First-principles data

At the r²SCAN and r²SCAN+rVV10 level, the barium scandium gallium sulfide Ba2ScGaS5 in Cmc2_1, No. 36 shows a largest Pockels coefficient of 2.18 pm/V, a largest n3r of 25.8 pm/V and a largest n3r over the permittivity along the field of 2.17 pm/V.
At the r2SCAN level, the magnesium zinc titanium oxide MgZnTi2O6 in R3, No. 146 shows a largest Pockels coefficient of 1.56 pm/V, a largest n3r of 18.1 pm/V and a largest n3r over the permittivity along the field of 0.77 pm/V.
At the r2SCAN level, Be2SnSiAs4 in I-4, No. 82 shows a largest Pockels coefficient of 1.25 pm/V, a largest n3r of 43.8 pm/V and a largest n3r over the permittivity along the field of 3.65 pm/V.
At the r2SCAN level, Ag2CdSiS4 in I-42m, No. 121 shows a largest Pockels coefficient of 2.71 pm/V, a largest n3r of 38.6 pm/V and a largest n3r over the permittivity along the field of 4.25 pm/V.
At the r²SCAN and r²SCAN+rVV10 level, ZnIn2TeSe3 in P1, No. 1 shows a largest Pockels coefficient of 6.20 pm/V, a largest n3r of 124 pm/V and a largest n3r over the permittivity along the field of 11.4 pm/V.
According to r2SCAN, magnesium ditantalate in Pmn2_1, No. 31 has a largest Pockels coefficient of 16.1 pm/V, a largest n3r of 157 pm/V and a largest n3r over the permittivity along the field of 5.57 pm/V.
According to r²SCAN and r²SCAN+rVV10, BeCN2 in Cm has a largest Pockels coefficient of 5.36 pm/V, a largest n3r of 57.0 pm/V and a largest n3r over the permittivity along the field of 7.86 pm/V.